First-principles data

- rhombohedral AgCaSeCl [R-3m]: rVV10 computed band gap 1.39 eV